Simulation summary

| Crystal | Space group | Case | Theory | Remark | Result |
|---|---|---|---|---|---|
| monoclinic Nb2VC2 | C2/m, No. 12 | (010) slab, outermost layer Nb2VC2, subsurface Nb2VC2 | r2SCAN | - | isotropic surface stress f (tensile positive) 2.7 N/m |
| ZnSnGe2O7 | C2 | - | HSE06 | - | calculated maximum gap around the Fermi energy 4.124 eV; calculated highest occupied to lowest unoccupied eigenvalue gap 4.124 eV |
| tetragonal Zr3Fe2Au | P4/mmm, No. 123 | (101) slab, 5.9 Å thick | HSE06 | doubtful | maximum site-projected spin moment 2.561 μ_B |
| cubic NbV2Ru | Fm-3m, No. 225 | - | r2SCAN | - | CIELAB lightness L* 85; CIE a* 0.00; CIE b* -1; chroma in the CIE L*a*b* colour space 1 |
| orthorhombic Au2Ag6As | Immm, No. 71 | - | r2SCAN | - | ΔEf 0.01 eV atom⁻¹ |
| 4H-SiC | - | Al–Ge defect pair (Al_Si–Ge_Si) | r2SCAN | - | E(0/-) - E_VBM 0.10 eV |
| monoclinic MnS2 | P2_1/m, No. 11 | - | r²SCAN+rVV10 shifted to the HSE06 gap | - | calculated absorption edge offset above Eg 0.70 eV; direct optical absorption onset E_onset at 10 μm⁻¹ 1.68 eV; optical absorption coefficient for vertical transitions at a wavelength of 589 nm 33 per μm; theoretical maximum power conversion efficiency of a 0.5 μm thick solar cell from direct absorption 12.7 % |
| Pnma GeSe(100) on I222 Ag2BaSnSe4(001) | - | - | r²SCAN+rVV10 | - | interfacial work of separation 0.285 J/m2; shortest interatomic distance across the interface 3.09 Å; dipole-induced potential shift at the interface -0.123 eV |
| F-43m CdS(110) on Fm-3m BaTe(100) | - | - | r²SCAN+rVV10 | - | interfacial work of separation 0.425 J/m2; shortest interatomic distance across the interface 2.91 Å; dipole-induced potential shift at the interface 1.25 eV |
| tetragonal CaRuIrGe2 | I-4m2, No. 119 | - | r2SCAN | - | electric field gradient Vzz at Ge 6.37 ×10²¹ V/m²; germanium electric field gradient (EFG) asymmetry parameter 0.36; Ge NQCC (absolute value) 30.2 MHz; highest-frequency Ge NQR line 4.98 MHz |
| tetragonal VNi5As | P4/mmm, No. 123 | - | r2SCAN | - | lowest zone-center optical phonon frequency (negative if imaginary) 150.6 cm⁻¹ |
| triclinic Pu2BrCl8 | P-1, No. 2 | - | r²SCAN+rVV10 | - | calculated energy band gap 0.71 eV |